{"compound": "NiNb2O6", "space_group": "P321", "method": "r2SCAN+U", "bulk modulus [GPa]": 199}